Ba2VSe4 [P21/m] by r2SCAN+rVV10 => square root of the a-axis mean-square displacement of Se at 298 K 0.130 Å, u$_{rms}$(Se) along b at 298 K 0.128 Å, root-mean-square displacement of selenium along the c axis at 298 K 0.119 Å
K$_{2}$Bi$_{8}$Se$_{13}$ [C2/m] by r2SCAN+rVV10 => square root of the a-axis mean-square displacement of K at 298 K 0.156 Å, u$_{rms}$(K) along b at 298 K 0.160 Å, root-mean-square displacement of potassium along the c axis at 298 K 0.147 Å, square root of the a-axis mean-square displacement of Bi at 298 K 0.125 Å, u$_{rms}$(Bi) along b at 298 K 0.111 Å, root-mean-square displacement of bismuth along the c axis at 298 K 0.123 Å
InGaTeO6 [P-31c] by r²SCAN => root-mean-square displacement of oxygen along the c axis at 298 K 0.076 Å, u$_{rms}$,⊥c(O, 298 K) 0.070 Å
K$_{2}$FeP$_{2}$O$_{7}$ [P$\bar{4}$2$_{1}$m] by r2SCAN+U => root-mean-square displacement of potassium along the c axis at 298 K 0.118 Å, u$_{rms}$,⊥c(K, 298 K) 0.133 Å, root-mean-square displacement of iron along the c axis at 298 K 0.131 Å, u$_{rms}$,⊥c(Fe, 298 K) 0.090 Å, root-mean-square displacement of phosphorus along the c axis at 298 K 0.096 Å, u$_{rms}$,⊥c(P, 298 K) 0.088 Å
InS [R3m] by r2SCAN+rVV10 => root-mean-square displacement of indium along the c axis at 298 K 0.217 Å, u$_{rms}$,⊥c(In, 298 K) 0.143 Å, root-mean-square displacement of sulfur along the c axis at 298 K 0.125 Å, u$_{rms}$,⊥c(S, 298 K) 0.105 Å
BiFe(BO$_{3}$)$_{2}$ [R$\bar{3}$] by r2SCAN+U => root-mean-square displacement of oxygen along the c axis at 298 K 0.104 Å, u$_{rms}$,⊥c(O, 298 K) 0.079 Å
Sn$_{3}$SbF$_{9}$ [Pbcm] by r²SCAN => square root of the a-axis mean-square displacement of Sn at 298 K 0.147 Å, u$_{rms}$(Sn) along b at 298 K 0.139 Å, root-mean-square displacement of tin along the c axis at 298 K 0.143 Å, square root of the a-axis mean-square displacement of Sb at 298 K 0.143 Å, u$_{rms}$(Sb) along b at 298 K 0.123 Å, root-mean-square displacement of antimony along the c axis at 298 K 0.133 Å
ordered Hg$_{0.5}$Zn$_{0.5}$S [Pmc2$_{1}$] by r²SCAN => square root of the a-axis mean-square displacement of Hg at 298 K 0.158 Å, u$_{rms}$(Hg) along b at 298 K 0.166 Å, root-mean-square displacement of mercury along the c axis at 298 K 0.163 Å, square root of the a-axis mean-square displacement of Zn at 298 K 0.125 Å, u$_{rms}$(Zn) along b at 298 K 0.129 Å, root-mean-square displacement of zinc along the c axis at 298 K 0.126 Å